DFT results

Task: estimate the r2SCAN result for Y3Co4Si4 (I-43m, #217).
Answer: field gradient Vzz (Y) -18.2 ×10²¹ V/m², field gradient's asymmetry (Y) 0.00, field gradient Vzz (Co) -0.14 ×10²¹ V/m², field gradient's asymmetry (Co) 0.00, quadrupole coupling size (Co) 1.41 MHz and highest NQR line (Co) 0.303 MHz

Q: What does r2SCAN give for BaZrGe3O9 (P-6c2, #188)?
A: The field gradient Vzz (Ba) is 12.5 ×10²¹ V/m², the field gradient's asymmetry (Ba) is 0.00, the quadrupole coupling size (Ba) is 71.5 MHz, the highest NQR line (Ba) is 35.7 MHz, the field gradient Vzz (Zr) is -0.39 ×10²¹ V/m² and the field gradient's asymmetry (Zr) is 0.00.

Task: estimate the r2SCAN result for Y5AgZn2 (I4/mcm, #140).
Answer: field gradient Vzz (Ag) -3.08 ×10²¹ V/m², field gradient's asymmetry (Ag) 0.00, field gradient Vzz (Zn) -4.60 ×10²¹ V/m², field gradient's asymmetry (Zn) 0.66, quadrupole coupling size (Zn) 13.6 MHz and highest NQR line (Zn) 3.80 MHz

Q: What does r2SCAN+U give for rhombohedral lanthanum cobalt manganite?
A: The field gradient Vzz (O) is 6.63 ×10²¹ V/m², the field gradient's asymmetry (O) is 0.25, the quadrupole coupling size (O) is 4.10 MHz and the highest NQR line (O) is 1.22 MHz.

Q: What does r2SCAN give for LaHfTaO6 (P-31c)?
A: The field gradient Vzz (La) is -2.03 ×10²¹ V/m², the field gradient's asymmetry (La) is 0.00, the quadrupole coupling size (La) is 10.1 MHz, the highest NQR line (La) is 2.16 MHz, the field gradient Vzz (Hf) is 10.8 ×10²¹ V/m² and the field gradient's asymmetry (Hf) is 0.00.

Q: What does r2SCAN+rVV10 give for SrGeSe2 (Pmc21, #26)?
A: The field gradient Vzz (Sr) is 3.10 ×10²¹ V/m², the field gradient's asymmetry (Sr) is 0.89, the quadrupole coupling size (Sr) is 22.9 MHz, the highest NQR line (Sr) is 3.55 MHz, the field gradient Vzz (Ge) is -13.4 ×10²¹ V/m² and the field gradient's asymmetry (Ge) is 0.05.

Q: What does r2SCAN give for CrB-type strontium monosilicide?
A: The field gradient Vzz (Sr) is -1.54 ×10²¹ V/m², the field gradient's asymmetry (Sr) is 0.71, the quadrupole coupling size (Sr) is 11.4 MHz, the highest NQR line (Sr) is 1.81 MHz, the field gradient Vzz (Si) is -3.53 ×10²¹ V/m² and the field gradient's asymmetry (Si) is 0.90.

Q: What does r2SCAN give for Ti5MoGa3 (P63/mcm)?
A: The field gradient Vzz (Mo) is -6.45 ×10²¹ V/m², the field gradient's asymmetry (Mo) is 0.00, the quadrupole coupling size (Mo) is 3.43 MHz, the highest NQR line (Mo) is 1.03 MHz, the field gradient Vzz (Ga) is -2.16 ×10²¹ V/m² and the field gradient's asymmetry (Ga) is 0.78.

Q: What does r2SCAN give for Ti4Cu3Zn2 (C2/m, #12)?
A: The field gradient Vzz (Zn) is -3.21 ×10²¹ V/m², the field gradient's asymmetry (Zn) is 0.26, the quadrupole coupling size (Zn) is 9.47 MHz and the highest NQR line (Zn) is 2.80 MHz.

Q: What does r2SCAN give for Mg4IrPdSi2 (P-6m2, #187)?
A: The field gradient Vzz (Pd) is 6.50 ×10²¹ V/m², the field gradient's asymmetry (Pd) is 0.00, the quadrupole coupling size (Pd) is 104 MHz and the highest NQR line (Pd) is 31.1 MHz.

Q: What does r2SCAN give for Ti3SnN2 (P63/mmc, #194)?
A: The field gradient Vzz (Sn) is -26.9 ×10²¹ V/m², the field gradient's asymmetry (Sn) is 0.00, the field gradient Vzz (N) is -0.17 ×10²¹ V/m², the field gradient's asymmetry (N) is 0.00, the quadrupole coupling size (N) is 0.083 MHz and the highest NQR line (N) is 0.062 MHz.

Q: What does r2SCAN give for CrPd8Au2 (C2/m, #12)?
A: The field gradient Vzz (Cr) is 1.51 ×10²¹ V/m², the field gradient's asymmetry (Cr) is 0.28, the quadrupole coupling size (Cr) is 5.49 MHz and the highest NQR line (Cr) is 2.78 MHz.

Q: What does r2SCAN give for Zr5C4N (R-3m)?
A: The field gradient Vzz (N) is -0.94 ×10²¹ V/m², the field gradient's asymmetry (N) is 0.00, the quadrupole coupling size (N) is 0.467 MHz and the highest NQR line (N) is 0.350 MHz.

Q: What does r2SCAN+rVV10 give for MgPtSe2 (Immm)?
A: The field gradient Vzz (Mg) is -1.69 ×10²¹ V/m², the field gradient's asymmetry (Mg) is 0.44, the quadrupole coupling size (Mg) is 8.13 MHz, the highest NQR line (Mg) is 2.36 MHz, the field gradient Vzz (Se) is -21.4 ×10²¹ V/m² and the field gradient's asymmetry (Se) is 0.53.

Task: estimate the r2SCAN result for HfV2Mo (Immm, #71).
Answer: field gradient Vzz (Hf) -11.8 ×10²¹ V/m², field gradient's asymmetry (Hf) 0.11, quadrupole coupling size (Hf) 963 MHz, highest NQR line (Hf) 206 MHz, field gradient Vzz (V) 0.59 ×10²¹ V/m² and field gradient's asymmetry (V) 0.88

Task: estimate the r2SCAN result for Nd4Cu(TeO3)5Cl3 (C2, #5).
Answer: field gradient Vzz (Cu) 3.46 ×10²¹ V/m², field gradient's asymmetry (Cu) 0.55, quadrupole coupling size (Cu) 18.4 MHz and highest NQR line (Cu) 9.67 MHz